Simulation summary

Crystal; Symmetry; Theory; Saturation magnetisation μ_0M_s [T]; Spin polarization at EF [%]; expt.
MnCuZn4; P4/mmm; r²SCAN; 0.54; -30; -
Bi2MgCrO6; P-1; r²SCAN+U; 0.20; 100; -
Sr8RhAg2; C2/m; r²SCAN+rVV10; 0.019; -2; -
VNiRuPt; Pmmm; r²SCAN; 0.14; -58; -
Co3Ir2; R-3m; r²SCAN; 1.28; -62; -
NiPt2; Pnma; r²SCAN; 0.45; -37; -
MnSe2; Cmce; r²SCAN+rVV10; 0.55; 83; MnSe2 (P-3m1): saturation moment per atom 1.3 μB (monolayer, film, approximate, MBE-grown on GaSe-seeded GaAs)
Co5PdPt6; Cmmm; r²SCAN; 0.93; -34; -
Fe4Rh5Pt; P4/mmm; r²SCAN; 1.63; -59; -
Rb2MgU2S6; C2/m; r²SCAN+rVV10; 0.15; 100; -
VFe14Ir; Cmmm; r²SCAN; 2.12; -38; -
La11V4O26; P-1; r²SCAN+U; 0.018; 100; -